DFT results

Task: estimate the GGA-PBEsol result for a P_S center (3-fold site) in a sheet of Bi2S3 (dopant: P, 4.76%).
Answer: total magnetic moment per cell 0.999 μ_B and largest single-site spin moment (m_max) 0.103 μ_B

Q: What does PBE+D3 give for Au (pressurized to 8 GPa)?
A: The mean density of states in a window of roughly ±0.2 eV centred on EF is 0.274 states/eV per atom, the average electron speed at the Fermi level is 13.65 10⁵ m/s, the polarization-averaged intraband plasma energy is 9.142 eV and the ρ0λ averaged over transport directions is 8.169 10⁻¹⁶ Ω m².
Experimentally, Au (Fm-3m) at ambient pressure has a plasma energy of 8.83 eV (optical constants).

Task: estimate the HSE result for InGa2As3 (I-4m2).
Answer: computed band gap Eg 0.90 eV

Task: estimate the r2SCAN+rVV10 result for laurionite-type Pb(OH)Br.
Answer: V/N 18.7 Å3/atom